{"compound": "Al2Te5", "space_group": "Cmc2_1, orthorhombic", "method": "PET-OMAD-S+D3(BJ) (machine-learned potential)", "unit cell volume (Z = 4) [Å³]": 805.9}
{"compound": "Mg2Y3", "space_group": "P4/mmm, tetragonal", "method": "PET-MAD-S 1.6 (machine-learned potential)", "unit cell volume (10 atoms) [Å³]": 290.1, "volume per atom [Å³]": 29.01}
{"compound": "ScHfIrPd", "space_group": "F-43m", "method": "MACE-MPA-0 (machine-learned potential)", "conventional cell volume (Z = 4) [Å³]": 283.6}
{"compound": "fcc Sc", "method": "LDA", "volume of the unit cell [Å³]": 89.51, "number of atoms in the cell": 4}
{"compound": "cristobalite-type GeO2", "space_group": "P4_12_12, tetragonal", "method": "r2SCAN", "unit cell volume [Å³]": 176.3, "number of atoms in the cell": 12, "volume per atom [Å³]": 14.69}
{"compound": "Ti3PtC2", "space_group": "P6_3/mmc, hexagonal", "method": "r2SCAN", "volume of the conventional unit cell [Å³]": 145.6, "number of atoms in the cell": 12}
{"compound": "HfPdNiAl", "space_group": "P-6m2, hexagonal", "method": "r2SCAN", "volume of the unit cell (8 atoms) [Å³]": 124.0, "volume per atom [Å³]": 15.50}
{"compound": "Cd2ZnSe3", "space_group": "Cc, monoclinic", "method": "HSE06", "volume of the conventional unit cell [Å³]": 645.3, "number of formula units Z": 4}
{"compound": "Hf4AsPTe4", "space_group": "C2/m, monoclinic", "method": "BEEF-vdW", "volume of the unit cell [Å³]": 525.5, "number of atoms in the cell": 20, "volume per atom [Å³]": 26.28}
{"compound": "La4Ni4Ge2AsP", "space_group": "Imm2, orthorhombic", "method": "r2SCAN", "unit cell volume [Å³]": 492.5, "number of formula units Z": 2}
{"compound": "SrNiCuZn", "space_group": "R3m, rhombohedral", "method": "SCAN+rVV10", "conventional cell volume (hexagonal axes, 12 atoms) [Å³]": 232.9}
{"compound": "MgWO4", "space_group": "I4_1/a, tetragonal", "method": "PBEsol", "unit-cell volume (24 atoms) [Å³]": 259.4, "volume per atom [Å³]": 10.81}
{"compound": "W3MoS7Te", "space_group": "P3m1, trigonal", "method": "GFN1-xTB (tight binding)", "remark": "doubtful: it relaxed to a cell whose proportions differ from the given one's by over 8%", "unit cell volume [Å³]": 208.4, "number of formula units Z": 1}
{"compound": "NiMnSb", "space_group": "I-4m2", "method": "PBEsol", "remark": "not the ground state", "unit cell volume (6 atoms) [Å³]": 99.29}
{"compound": "CeThN2", "space_group": "R-3m, rhombohedral", "method": "r2SCAN", "cell volume V (hexagonal axes, 12 atoms) [Å³]": 205.0, "volume per atom [Å³]": 17.08}
{"compound": "SnSi2", "space_group": "Fm-3m, cubic", "method": "GFN1-xTB (tight binding)", "volume of the conventional unit cell (12 atoms) [Å³]": 261.7}
{"compound": "ScPt5Si", "space_group": "P4/mmm, tetragonal", "method": "r2SCAN", "unit cell volume (Z = 1) [Å³]": 109.5}
{"compound": "SrAs2", "space_group": "P2_1/m, monoclinic", "method": "r2SCAN", "volume of the unit cell [Å³]": 156.2, "number of atoms in the cell": 6}
{"compound": "Ga4TeSeS2", "space_group": "P3m1, trigonal", "method": "rVV10", "volume of the unit cell [Å³]": 203.0, "number of formula units Z": 1}
{"compound": "Nb5MoC3N3", "space_group": "P3m1", "method": "r2SCAN", "volume of the conventional unit cell (12 atoms) [Å³]": 129.7}
{"compound": "LiTiPdGa", "space_group": "F-43m, cubic", "method": "PBEsol", "cell volume (16 atoms) [Å³]": 222.0}
{"compound": "Ho2Ni2Al", "space_group": "Immm, orthorhombic", "method": "r2SCAN", "unit cell volume (Z = 2) [Å³]": 181.9}
{"compound": "CsZr18Si18Te18", "space_group": "I4/mmm, tetragonal", "method": "r2SCAN+rVV10", "volume of the conventional unit cell (110 atoms) [Å³]": 3021}
{"compound": "PbRu2SnO6", "space_group": "P4/mmm, tetragonal", "method": "PET-OMat-S (machine-learned potential)", "unit cell volume [Å³]": 125.7, "number of formula units Z": 1}